| Compound | Space group | Functional | Calculated absorption edge offset above Eg [eV] | E_onset (direct absorption, α = 10/μm) [eV] | Absorption coefficient at 589 nm from direct transitions [per μm] | Maximum theoretical PV efficiency for a 0.5-micrometer-thick absorber (direct absorption only) [%] |
|---|---|---|---|---|---|---|
| K2PbO3 | Pnma, No. 62 | r²SCAN shifted to the HSE06 gap | 0.06 | 3.40 | 0.00 | 6.7 |